crystal & space group & method & remark & result \\
\hline
Tb2FeC4 & Ibam, orthorhombic & r2SCAN & - & single-axis rms displacement u_rms (Tb, 0 K) 0.031 Å; single-axis rms displacement u_rms (Fe, 0 K) 0.038 Å; single-axis rms displacement u_rms (C, 0 K) 0.055 Å \\
Ta5WRu4 & P4/mmm, tetragonal & HSE06 & doubtful: the cell is unstable against strain in DFT & elastic stiffness c11 247.8 GPa; elastic stiffness c12 369.6 GPa; elastic stiffness c13 203.5 GPa; elastic stiffness c33 423.3 GPa; elastic stiffness c44 100.3 GPa \\